CLa2N2O4Si (space group P-1) by HSE06 -> calculated minimum direct band gap 5.20 eV, calculated electronic band gap Eg with SOC included 5.19 eV
Ag2GaAlS4 (space group I-4), S vacancy by HSE06 -> (2+/0) CTL above the VBM 0.96 eV, (2+/0) CTL below the CBM 1.75 eV, (0/-) CTL above the VBM 2.21 eV, (0/-) CTL below the CBM 0.49 eV
RbCuPaS3 (space group Cmcm) by r²SCAN+rVV10 -> absolute value of the nuclear quadrupole coupling constant of copper 3.79 MHz, Cu NQR frequency ν_NQR (highest line) 2.04 MHz
O6RhSr2Y (space group P2_1/c) by r2SCAN -> d ln M/d ln V 0.08, bulk modulus −V(∂P/∂V) 148 GPa